First-principles data

Task: estimate the r²SCAN+rVV10 result for UCuTlSe4 (P21/m).
Answer: nearest neighbours (Cu–Se) 2.35 Å, nearest neighbours (U–Se) 2.73 Å and nearest neighbours (Tl–Se) 3.16 Å

Task: estimate the MACE-MPA-0 (machine-learned potential) result for La2Zn2GeSn (P-6m2).
Answer: bulk modulus 59 GPa

Task: estimate the r²SCAN+U result for Mo3Fe2NaO12 (P-1).
Answer: net moment 0.00 μB/atom

Task: estimate the r²SCAN+rVV10 result for Y2O2Se (I4/mmm).
Answer: density 5.51 g/cm³, energy above competing phases 45 meV/atom and cohesive energy 6.84 eV/atom

Q: What does DD-r²SCANH with spin-orbit coupling give for AsSeI (P21/c) (based on the r²SCAN-rVV10 crystal structure)?
A: The calculated band gap is 2.12 eV.

Task: estimate the r²SCAN+rVV10 result for the cubic NbN(100)/Y5Si3(10-10) interface.
Answer: work of separation 2.14 J/m², shortest distance across 2.29 Å and contact potential 0.294 eV

Q: What does r²SCAN+rVV10 give for POBr3 (Pnma)?
A: The electron density of states mass is 1.9 m_e, the effective density of conduction states at 300 K is 6.4e+19 per cm³, the distance to the next conduction band is 0.00 eV, the hole mass is 2.3 m_e, the hole density of states mass is 4.3 m_e and the effective density of valence states at 300 K is 2.2e+20 per cm³.

Task: estimate the HSE result for Ta2FeO6 (P42/mnm).
Answer: calculated least direct gap 2.63 eV and calculated band gap with spin-orbit coupling 2.56 eV

Q: What does r²SCAN give for PtNi2Co (I4/mmm)?
A: The reflectance (450 nm) is 69 %, the reflectance (550 nm) is 67 %, the reflectance (633 nm) is 67 % and the reflectance (650 nm) is 67 %.

Task: estimate the GGA-PBEsol result for W3Y2O12 (P-1) (temperature: 300).
Answer: lattice thermal conductivity along c at 300 K by the Boltzmann equation in PBEsol 1.29 W/(m K)

Q: What does r²SCAN+U give for InEuNa2Sb2 (Pmc21)?
A: The mean spins with what they induce (Eu) is 7.11 μB.

Q: What does r²SCAN+rVV10 give for CeCs2Cl6 (P-3m1)?
A: The field gradient Vzz (Cl) is 3.51 ×10²¹ V/m², the field gradient's asymmetry (Cl) is 0.38, the quadrupole coupling size (Cl) is 6.92 MHz and the highest NQR line (Cl) is 3.55 MHz.